Cu5Zn5Ga2 in R-3m | r2SCAN meta-GGA | Re εr at 633 nm wavelength: -5.3 | imaginary part of the dielectric function at 633 nm: 22
lutetium manganese cobalt silicide (Lu6MnCo9Si2) in P-3m1, j: 0.7, double counting: fixed, bands: pbesol, kelvin: 600 | PBEsol+DMFT at 600 K with J = 0.7 eV and a fixed double counting, paramagnetic | gap in the paramagnetic DMFT spectral function: 0.0 eV | DMFT mass renormalization: 1.63 | γ per formula unit (DMFT): 84.9 mJ/(mol K²) | largest PM-state long-lived site magnetic moment along one axis calculated with DMFT: 1.76 μB | largest instantaneous local magnetic moment along one axis from DMFT: 2.60 μB
lithium chromium tin sulfide (LiCrSnS4) in Imma, at a temperature of 600 K | r2SCAN meta-GGA | third-order anharmonic force in classically sampled thermal configurations as a percent of the harmonic force: 25 | % of heat-carrying phonon scattering from 4ph processes: 9 | percent of lattice heat conduction due to interband phonon tunneling: 6
Cu2ZnSiSe2S2 in C2, holes in the valence band | HSE06 + spin-orbit coupling | largest ratio of power factor to scattering time at 300 K with a thermopower of at least 100 μV/K in magnitude: 12 ×10¹⁰ W/(m K² s)
intermetallic FeZn6 in Fm-3m | r2SCAN meta-GGA | normalized volume derivative of the magnetic moment, (V/M)(dM/dV): 1.47 | bulk modulus B: 94.6 GPa
Gd3OsO7 in Amm2 | r2SCAN meta-GGA | heat of formation: -2.97 eV atom⁻¹
platinum copper arsenide (Pt3CuAs8) in R-3 | r2SCAN meta-GGA | ε″ (interband, 3 eV): 22 | ε″ (interband, 5 eV): 9.7
Pb(001)/Al2O3(11−20) (corundum structure) | r2SCAN+rVV10 | film–substrate separation: 2.50 Å
intermetallic Sc2RuGa in P4/mmm | r2SCAN meta-GGA | V/N: 17.5 Å³ per atom
Rb2ThI2Cl4 in I4/mmm | r2SCAN + spin-orbit coupling | spin splitting ΔEVB: 0.00 meV | coefficient α of the SOC-induced valence-band spin splitting: 0.00 eV Å | spin-splitting energy ΔE (CB): 0.00 meV | conduction-band spin-splitting constant α: 0.00 eV Å
Y3Ta/a-ZrO2 stack | r2SCAN meta-GGA (remark: a learned potential made the glass; this method failed a lab check: effective work function on HfO₂) | effective gate work function φm,eff: 3.550 eV
hcp zinc in P63/mmc | r2SCAN meta-GGA | transition temperature Tc calculated with μ* set to 0.10: 0.92 K | transition temperature Tc calculated with μ* set to 0.16: 0.21 K